Computed values

With r²SCAN, we obtain for cubic WK3O4F [P-43m, No. 215] a unit cell volume (9 atoms) of 179.8 Å³.

With GGA-PBE, we obtain for Pd2Si [P-62m] a volume of the conventional unit cell (9 atoms) of 130.0 Å³.

With r²SCAN, we obtain for orthorhombic SrCdO2 (strontium cadmium oxide) [Pmmn, No. 59] a unit cell volume of 119.5 Å³, a number of formula units Z of 2 and a volume per atom of 14.94 Å³.

With r²SCAN, we obtain for Po2S3O [Pn-3m] a unit cell volume (Z = 2) of 263.3 Å³ and a volume per atom of 21.94 Å³.